{"formula": "Ca4TiN4", "sg": "P-1", "xc": "r2SCAN", "κ_L along the highest-κ direction at room temperature (r2SCAN, BTE) [W/(m K)]": 5.50}
{"formula": "yttrium titanium oxysulfide (Y2Ti2O5S2)", "sg": "I4/mmm", "xc": "r2SCAN", "κ_L along the highest-κ direction at room temperature (r2SCAN, BTE) [W/(m K)]": 9.01}
{"formula": "β-Ca3Al2N4", "xc": "r2SCAN", "κ_L along the highest-κ direction at room temperature (r2SCAN, BTE) [W/(m K)]": 6.71}
{"formula": "ZnSnN2", "sg": "P-4m2", "case": "temperature: 300", "xc": "r²SCAN+rVV10", "κ_L along the highest-κ direction at room temperature (r2SCAN, BTE) [W/(m K)]": 70.53, "isotopically pure average lattice thermal conductivity at room temperature (r2SCAN, BTE) [W/(m K)]": 80.05, "four-phonon (4ph) share of scattering among the phonons responsible for heat transport at room temperature from the Peierls–Boltzmann equation in r2SCAN [%]": 5.7, "Λ_50 at room temperature (phonon BTE, r2SCAN) [nm]": 169.8, "κ_ph,a (300 K, r2SCAN BTE) [W/(m K)]": 70.53, "κ_L along b at room temperature (r2SCAN, phonon BTE) [W/(m K)]": 70.53}
{"formula": "ZnAlAsSe", "sg": "R3m", "case": "temperature: 300, grain: 20", "xc": "r²SCAN+rVV10", "κ_L along the highest-κ direction at room temperature (r2SCAN, BTE) [W/(m K)]": 20.12, "isotopically pure average lattice thermal conductivity at room temperature (r2SCAN, BTE) [W/(m K)]": 19.84, "four-phonon (4ph) share of scattering among the phonons responsible for heat transport at room temperature from the Peierls–Boltzmann equation in r2SCAN [%]": 13.1, "Λ_50 at room temperature (phonon BTE, r2SCAN) [nm]": 87.6, "κ_ph,a (300 K, r2SCAN BTE) [W/(m K)]": 20.12, "κ_L along b at room temperature (r2SCAN, phonon BTE) [W/(m K)]": 20.12}
{"formula": "GaAlTe3", "sg": "Cc", "xc": "r²SCAN+rVV10", "κ_L along the highest-κ direction at room temperature (r2SCAN, BTE) [W/(m K)]": 4.87}
{"formula": "BiO2", "sg": "C2/c", "xc": "r2SCAN", "κ_L along the highest-κ direction at room temperature (r2SCAN, BTE) [W/(m K)]": 6.29}
{"formula": "ZnGa2GeN4", "sg": "Pmn21", "xc": "r2SCAN", "κ_L along the highest-κ direction at room temperature (r2SCAN, BTE) [W/(m K)]": 97.24}
{"formula": "In3O3N", "sg": "R-3m", "case": "temperature: 300", "xc": "r2SCAN", "κ_L along the highest-κ direction at room temperature (r2SCAN, BTE) [W/(m K)]": 20.56, "isotopically pure average lattice thermal conductivity at room temperature (r2SCAN, BTE) [W/(m K)]": 19.33, "four-phonon (4ph) share of scattering among the phonons responsible for heat transport at room temperature from the Peierls–Boltzmann equation in r2SCAN [%]": 6.4, "Λ_50 at room temperature (phonon BTE, r2SCAN) [nm]": 215.0, "κ_ph,a (300 K, r2SCAN BTE) [W/(m K)]": 18.68, "κ_L along b at room temperature (r2SCAN, phonon BTE) [W/(m K)]": 18.68}
{"formula": "Li2Ge2O5", "sg": "Imm2", "case": "temperature: 300", "xc": "r2SCAN", "κ_L along the highest-κ direction at room temperature (r2SCAN, BTE) [W/(m K)]": 59.73, "isotopically pure average lattice thermal conductivity at room temperature (r2SCAN, BTE) [W/(m K)]": 28.18, "four-phonon (4ph) share of scattering among the phonons responsible for heat transport at room temperature from the Peierls–Boltzmann equation in r2SCAN [%]": 5.6, "Λ_50 at room temperature (phonon BTE, r2SCAN) [nm]": 64.6, "κ_ph,a (300 K, r2SCAN BTE) [W/(m K)]": 59.73, "κ_L along b at room temperature (r2SCAN, phonon BTE) [W/(m K)]": 12.55}
{"formula": "BeSiN2", "sg": "Pmc21", "xc": "r2SCAN", "κ_L along the highest-κ direction at room temperature (r2SCAN, BTE) [W/(m K)]": 275.09}
{"formula": "Se2S", "sg": "C2", "case": "temperature: 300", "xc": "r²SCAN+rVV10", "κ_L along the highest-κ direction at room temperature (r2SCAN, BTE) [W/(m K)]": 3.88, "isotopically pure average lattice thermal conductivity at room temperature (r2SCAN, BTE) [W/(m K)]": 1.85, "four-phonon (4ph) share of scattering among the phonons responsible for heat transport at room temperature from the Peierls–Boltzmann equation in r2SCAN [%]": 11.5, "Λ_50 at room temperature (phonon BTE, r2SCAN) [nm]": 10.7, "κ_ph,a (300 K, r2SCAN BTE) [W/(m K)]": 0.92, "κ_L along b at room temperature (r2SCAN, phonon BTE) [W/(m K)]": 0.68}